First-principles data

At the PBE0 level, the Ti-F pair (Ti$_{Al}$–F$_{O}$) in corundum (Al$_2$O$_3$) shows an E$_{bind}$ (positive means attraction) for F$_{O}^{+1}$ + Ti$_{Al}^{+1}$ -> (F$_{O}$–Ti$_{Al}$)$^{+2}$ of -0.52 eV, an E$_{bind}$ (positive means attraction) for F$_{O}^{+1}$ + Ti$_{Al}^{0}$ -> (F$_{O}$–Ti$_{Al}$)$^{+1}$ of 0.08 eV, an E$_{bind}$ (positive means attraction) for F$_{O}^{+1}$ + Ti$_{Al}^{-1}$ -> (F$_{O}$–Ti$_{Al}$)$^{0}$ of 0.84 eV and an E$_{bind}$ (positive means attraction) for F$_{O}^{-1}$ + Ti$_{Al}^{-1}$ -> (F$_{O}$–Ti$_{Al}$)$^{-2}$ of 0.83 eV.
At the PBE0 level, the Mg-Al pair (Mg$_{Hf}$–Al$_{Zr}$) in ordered Hf$_{0.5}$Zr$_{0.5}$O$_2$ [Pc] (ordered alloy phase) (remark: Al_Zr–Mg_Hf can rearrange into a lower defect) shows an E$_{bind}$ (positive means attraction) for Al$_{Zr}^{-1}$ + Mg$_{Hf}^{-2}$ -> (Al$_{Zr}$–Mg$_{Hf}$)$^{-3}$ of -0.08 eV.
According to PBE0, the H-Zr pair (H$_{i}$–Zr$_{Si}$) in alpha-quartz SiO$_2$ has an E$_{bind}$ (positive means attraction) for Zr$_{Si}^{0}$ + H$_{i}^{+1}$ -> (Zr$_{Si}$–H$_{i}$)$^{+1}$ of 0.35 eV and an E$_{bind}$ (positive means attraction) for Zr$_{Si}^{0}$ + H$_{i}^{-1}$ -> (Zr$_{Si}$–H$_{i}$)$^{-1}$ of 0.78 eV.
At the HSE06 level, the vacancy-Al pair (V$_{Ga}$–Al$_{Zn}$) in monoclinic InGaZnO$_4$ [P2/m] (ordered alloy phase) (remark: Al_Zn–v_Ga(-2) can rearrange into a lower defect; Al_Zn–v_Ga can rearrange into a lower defect; v_Ga can rearrange into a lower defect) shows an E$_{bind}$ (positive means attraction) for Fermi energy at the conduction band edge of 1.41 eV.
According to r2SCAN, the Mg-Ba pair (Mg$_{Hf}$–Ba$_{Hf}$) in monoclinic HfO$_2$ has an E$_{bind}$ (positive means attraction) for Ba$_{Hf}^{-2}$ + Mg$_{Hf}^{-2}$ -> (Ba$_{Hf}$–Mg$_{Hf}$)$^{-4}$ of -0.26 eV.
At the HSE06 level, the H-Al pair (H$_{i}$–Al$_{Ge}$) in Ge shows an E$_{bind}$ (positive means attraction) for Fermi energy at the valence band edge of 0.68 eV, an E$_{bind}$ (positive means attraction) for Fermi energy at mid-gap of 0.68 eV, an E$_{bind}$ (positive means attraction) for Fermi energy at the conduction band edge of 0.08 eV and an E$_{bind}$ (positive means attraction) for neutral defects of 1.35 eV.
According to PBE0, P on Si's site next to a vacancy of Si in β-Si3N4 [P63/m] (remark: the host may rearrange around P_Si–v_Si(0); P_Si–v_Si can rearrange into a lower defect; v_Si can rearrange into a lower defect) has an E$_{bind}$ (positive means attraction) for P$_{Si}^{+1}$ + V$_{Si}^{-1}$ -> (P$_{Si}$–V$_{Si}$)$^{0}$ of 1.57 eV.
According to r2SCAN, the As-As pair (As$_{Ga}$–As$_{Ga}$) in GaAs (remark: the host may rearrange around As_Ga–As_Ga(0)) has an E$_{bind}$ (positive means attraction) for As$_{Ga}^{0}$ + As$_{Ga}^{0}$ -> (As$_{Ga}$–As$_{Ga}$)$^{0}$ of 0.17 eV.
At the HSE06 level, the H-H pair (H$_{i}$–H$_{i}$) in ZnSe shows an E$_{bind}$ (positive means attraction) for H$_{i}^{+1}$ + H$_{i}^{+1}$ -> (H$_{i}$–H$_{i}$)$^{+2}$ of -0.40 eV and an E$_{bind}$ (positive means attraction) for H$_{i}^{-1}$ + H$_{i}^{+1}$ -> (H$_{i}$–H$_{i}$)$^{0}$ of 2.68 eV.
At the PBE0 level, the Ti-Ga pair (Ti$_{In}$–Ga$_{In}$) in bixbyite In$_2$O$_3$ shows an E$_{bind}$ (positive means attraction) for Ga$_{In}^{+1}$ + Ti$_{In}^{+1}$ -> (Ga$_{In}$–Ti$_{In}$)$^{+2}$ of 0.14 eV and an E$_{bind}$ (positive means attraction) for Ga$_{In}^{0}$ + Ti$_{In}^{+1}$ -> (Ga$_{In}$–Ti$_{In}$)$^{+1}$ of 0.01 eV.
At the HSE06 level, the N-F pair (N$_{O}$–F$_{O}$) in MgO shows an E$_{bind}$ (positive means attraction) for Fermi energy at mid-gap of 0.54 eV, an E$_{bind}$ (positive means attraction) for Fermi energy at the conduction band edge of 0.54 eV and an E$_{bind}$ (positive means attraction) for neutral defects of 4.63 eV.
According to HSE06, the Na-Li pair (Na$_{Zn}$–Li$_{Zn}$) in ZnO (remark: Li_Zn probably holds its hole too weakly here; a level of Na_Zn may be missing) has an E$_{bind}$ (positive means attraction) for Li$_{Zn}^{-1}$ + Na$_{Zn}^{-1}$ -> (Li$_{Zn}$–Na$_{Zn}$)$^{-2}$ of -0.53 eV.
According to HSE06, the H-S pair (H$_{i}$–S$_{P}$) in InP has an E$_{bind}$ (positive means attraction) for S$_{P}^{+1}$ + H$_{i}^{+1}$ -> (S$_{P}$–H$_{i}$)$^{+2}$ of -0.41 eV and an E$_{bind}$ (positive means attraction) for S$_{P}^{+1}$ + H$_{i}^{-1}$ -> (S$_{P}$–H$_{i}$)$^{0}$ of 0.58 eV.
At the PBE0 level, the Ge-Ga pair (Ge$_{Zr}$–Ga$_{Zr}$) in m-ZrO$_2$ (remark: the host may rearrange around Ga_Zr–Ge_Zr(+2); the host may rearrange around Ga_Zr(+1); a level of Ga_Zr–Ge_Zr may be missing) shows an E$_{bind}$ (positive means attraction) for Ga$_{Zr}^{+1}$ + Ge$_{Zr}^{+1}$ -> (Ga$_{Zr}$–Ge$_{Zr}$)$^{+2}$ of 0.45 eV.
At the r2SCAN level, the H-vacancy pair (H$_{i}$–V$_{O}$) in bromellite (BeO) shows an E$_{bind}$ (positive means attraction) for V$_{O}^{+2}$ + H$_{i}^{+1}$ -> (V$_{O}$–H$_{i}$)$^{+3}$ of -1.14 eV, an E$_{bind}$ (positive means attraction) for V$_{O}^{0}$ + H$_{i}^{-1}$ -> (V$_{O}$–H$_{i}$)$^{-1}$ of 0.77 eV and an E$_{bind}$ (positive means attraction) for V$_{O}^{-2}$ + H$_{i}^{-1}$ -> (V$_{O}$–H$_{i}$)$^{-3}$ of 0.78 eV.
According to HSE06, the vacancy-P pair (V$_{O}$–P$_{Ge}$) in α-quartz GeO$_2$ (remark: P_Ge–v_O(0) is lower with its parts further apart) has an E$_{bind}$ (positive means attraction) for P$_{Ge}^{+1}$ + V$_{O}^{0}$ + e⁻ -> (P$_{Ge}$–V$_{O}$)$^{0}$ of -0.27 eV.
At the r2SCAN level, the Si-Si pair (Si$_{B}$–Si$_{B}$) in zincblende BN shows an E$_{bind}$ (positive means attraction) for Si$_{B}^{+1}$ + Si$_{B}^{+1}$ -> (Si$_{B}$–Si$_{B}$)$^{+2}$ of -0.86 eV, an E$_{bind}$ (positive means attraction) for Si$_{B}^{0}$ + Si$_{B}^{+1}$ -> (Si$_{B}$–Si$_{B}$)$^{+1}$ of 0.83 eV and an E$_{bind}$ (positive means attraction) for Si$_{B}^{-1}$ + Si$_{B}^{+1}$ -> (Si$_{B}$–Si$_{B}$)$^{0}$ of 2.14 eV.
According to HSE06, the H-F pair (H$_{i}$–F$_{O}$) in rutile SnO$_2$ has an E$_{bind}$ (positive means attraction) for F$_{O}^{+1}$ + H$_{i}^{+1}$ -> (F$_{O}$–H$_{i}$)$^{+2}$ of -0.33 eV.
According to HSE06, the Te-Te pair (Te$_{As}$–Te$_{As}$) in AlAs (remark: the host may rearrange around Te_As–Te_As(0)) has an E$_{bind}$ (positive means attraction) for Fermi energy at the conduction band edge of -0.01 eV and an E$_{bind}$ (positive means attraction) for neutral defects of -0.01 eV.
At the PBE0 level, the Si-La pair (Si$_{Hf}$–La$_{Hf}$) in zircon-type HfSiO$_4$ shows an E$_{bind}$ (positive means attraction) for La$_{Hf}^{-1}$ + Si$_{Hf}^{+1}$ -> (La$_{Hf}$–Si$_{Hf}$)$^{0}$ of 0.81 eV, an E$_{bind}$ (positive means attraction) for La$_{Hf}^{-1}$ + Si$_{Hf}^{0}$ -> (La$_{Hf}$–Si$_{Hf}$)$^{-1}$ of 0.34 eV, an E$_{bind}$ (positive means attraction) for La$_{Hf}^{-1}$ + Si$_{Hf}^{-1}$ -> (La$_{Hf}$–Si$_{Hf}$)$^{-2}$ of 0.11 eV and an E$_{bind}$ (positive means attraction) for La$_{Hf}^{-1}$ + Si$_{Hf}^{-2}$ -> (La$_{Hf}$–Si$_{Hf}$)$^{-3}$ of -0.33 eV.
At the PBE0 level, Li on Al's site next to Li on Al's site in wurtzite AlN [P63mc] (remark: the host may rearrange around Li_Al–Li_Al(0); Li_Al–Li_Al can rearrange into a lower defect) shows an E$_{bind}$ (positive means attraction) for Li$_{Al}^{0}$ + Li$_{Al}^{0}$ -> (Li$_{Al}$–Li$_{Al}$)$^{0}$ of 1.02 eV.
At the r2SCAN level, the vacancy-vacancy pair (V$_{Si}$–V$_{O}$) in orthorhombic Si$_2$N$_2$O [Cmc2$_1$] (remark: v_O–v_Si(-4) may not be converged; v_Si(-4) may not be converged; v_Si can rearrange into a lower defect) shows an E$_{bind}$ (positive means attraction) for V$_{O}^{0}$ + V$_{Si}^{-4}$ -> (V$_{O}$–V$_{Si}$)$^{-4}$ of 1.38 eV.
At the HSE06 level, Sb on Si's site next to interstitial F in diamond cubic Si [Fd-3m] shows an E$_{bind}$ (positive means attraction) for Sb$_{Si}^{+1}$ + F$_{i}^{+1}$ -> (Sb$_{Si}$–F$_{i}$)$^{+2}$ of -0.46 eV and an E$_{bind}$ (positive means attraction) for Sb$_{Si}^{+1}$ + F$_{i}^{-1}$ -> (Sb$_{Si}$–F$_{i}$)$^{0}$ of 0.75 eV.
According to PBE0, the Zr-Hf pair (Zr$_{Ga}$–Hf$_{Ga}$) in monoclinic Ga$_2$O$_3$ has an E$_{bind}$ (positive means attraction) for Hf$_{Ga}^{+1}$ + Zr$_{Ga}^{+1}$ -> (Hf$_{Ga}$–Zr$_{Ga}$)$^{+2}$ of -0.28 eV.
At the HSE06 level, the C-B pair (C$_{i}$–B$_{C}$) in 4H-SiC [P6$_3$mc] (remark: B_C–C_i(+1) has rearranged away from the named sites) shows an E$_{bind}$ (positive means attraction) for Fermi energy at mid-gap of 2.94 eV.